{"formula": "Cu2Sn", "sg": "Fd-3m", "xc": "DFT (r2SCAN)", "interband ε2 (0.5 eV)": 70, "interband ε2 (0.75 eV)": 55, "interband ε2 (1 eV)": 41, "interband ε2 (1.25 eV)": 27, "interband ε2 (1.5 eV)": 31, "interband ε2 (2 eV)": 28}
{"formula": "Ag2GaS4Sr", "sg": "I-42m", "xc": "DFT (r2SCAN)", "interband ε2 (3 eV)": 2.0, "interband ε2 (5 eV)": 5.4}